Computed values

Compound; Symmetry; Method; Result
YPtZn3; P21/m; r²SCAN; cell volume V (Z = 2) 174.5 Å³
orthorhombic Ir4B; #63; r²SCAN; conventional cell volume (20 atoms) 256.4 Å³
Ga5N4Sb; Imm2; PET-MAD-S 1.6 (machine-learned potential); "unit cell volume (Z = 2) 275.5 Å³; volume per atom 13.77 Å³"
orthorhombic SnGe3; #63; r²SCAN; cell volume V (16 atoms) 412.4 Å³
SrZrSi2O7; C2; r²SCAN; "unit cell volume 284.1 Å³; number of formula units Z 2"
monoclinic CoBa2N2; #12; MACE-MPA-0 (machine-learned potential); "conventional cell volume 432.8 Å³; number of atoms in the cell 20"
orthorhombic Ni2CoTi; #63; r²SCAN; "unit-cell volume 366.4 Å³; number of atoms in the cell 32"
tetragonal Mo3Nb; #131; HSE; "unit cell volume (Z = 2) 129.4 Å³; volume per atom 16.18 Å³"
Cu2MgGeO4; Pc; r²SCAN; unit cell volume (16 atoms) 189.1 Å³
triclinic C4H17MnN3O10S; #2; r²SCAN+U+rVV10; unit cell volume (Z = 2) 665.3 Å³
tetragonal SnCd2GeAs4; #82; GGA-PBEsol; "volume of the unit cell 423.0 Å³; number of formula units Z 2"
hexagonal Ga2Rh3La; #191; r²SCAN; "unit cell volume 104.9 Å³; number of atoms in the cell 6; volume per atom 17.49 Å³"
Hg2Ta2O7; Fd-3m; r²SCANh; "cell volume 1142 Å³; number of formula units Z 8"
monoclinic TaSb2 (tantalum diantimonide); #12; GGA-PBEsol; "unit cell volume 265.8 Å³; number of formula units Z 4"
MoWB8; P-1; GGA-PBEsol; "unit cell volume 84.32 Å³; number of atoms in the cell 10"
monoclinic Ca5Ba2; #12; PET-OMat-S (machine-learned potential); "unit-cell volume 668.4 Å³; number of formula units Z 2"